DFT results

r²SCAN with spin–orbit coupling gives C11H15N5O6 [P21] a r2SCAN-calculated gap including spin-orbit effects of 2.16 eV.
r²SCAN with spin–orbit coupling gives Sr2VN3 [Cmcm] a r2SCAN-calculated gap including spin-orbit effects of 1.13 eV.
r²SCAN with spin–orbit coupling gives NaTl2In3Cl6 [C2/m] a r2SCAN-calculated gap including spin-orbit effects of 1.64 eV.
r²SCAN with spin–orbit coupling predicts that double perovskite Ba2InSbO6 has a r2SCAN-calculated gap including spin-orbit effects of 1.66 eV.
r²SCAN with spin–orbit coupling gives Ag2Bi2PdO6 [C2/m] a r2SCAN-calculated gap including spin-orbit effects of 0.53 eV.
r²SCAN with spin–orbit coupling gives HfP2O7 [Pnnm] a r2SCAN-calculated gap including spin-orbit effects of 5.53 eV.
r²SCAN with spin–orbit coupling predicts that C16H17NO4SZn [P21] has a r2SCAN-calculated gap including spin-orbit effects of 2.52 eV.
r²SCAN with spin–orbit coupling predicts that CH5FO4PSc [P212121] has a r2SCAN-calculated gap including spin-orbit effects of 5.49 eV.
r²SCAN with spin–orbit coupling predicts that Rb2TeBr2Cl4 [I4/m] has a r2SCAN-calculated gap including spin-orbit effects of 2.31 eV.
r²SCAN with spin–orbit coupling predicts that KH3Cl4 [R-3c] has a r2SCAN-calculated gap including spin-orbit effects of 6.38 eV.
r²SCAN with spin–orbit coupling gives C15H11Cl2NOS [P-1] a r2SCAN-calculated gap including spin-orbit effects of 3.59 eV.
r²SCAN with spin–orbit coupling predicts that K2Se [Pnma] has a r2SCAN-calculated gap including spin-orbit effects of 2.55 eV.
r²SCAN with spin–orbit coupling gives C4H4IN3 [Cmce] a r2SCAN-calculated gap including spin-orbit effects of 2.70 eV.
r²SCAN with spin–orbit coupling predicts that C8H4BrN2OTl [P21/c] has a r2SCAN-calculated gap including spin-orbit effects of 2.23 eV.
r²SCAN with spin–orbit coupling predicts that C7H7BrN2O [P21] has a r2SCAN-calculated gap including spin-orbit effects of 3.82 eV.
r²SCAN with spin–orbit coupling predicts that Na2CdSe2 [P3m1] has a r2SCAN-calculated gap including spin-orbit effects of 1.02 eV.
r²SCAN with spin–orbit coupling predicts that Mg3ReH7 [P63/mmc] has a r2SCAN-calculated gap including spin-orbit effects of 2.92 eV.
r²SCAN with spin–orbit coupling gives Ra2LaSbO6 [Fm-3m] a r2SCAN-calculated gap including spin-orbit effects of 4.63 eV.
r²SCAN with spin–orbit coupling gives C2H7AsO2 [C2/c] a r2SCAN-calculated gap including spin-orbit effects of 5.45 eV.
r²SCAN with spin–orbit coupling gives MgCdSeS [P3m1] a r2SCAN-calculated gap including spin-orbit effects of 2.22 eV.
r²SCAN with spin–orbit coupling predicts that TlScSnS3 [Cmcm] has a r2SCAN-calculated gap including spin-orbit effects of 0.42 eV.
r²SCAN with spin–orbit coupling predicts that InAlI4 [P21/m] has a r2SCAN-calculated gap including spin-orbit effects of 2.94 eV.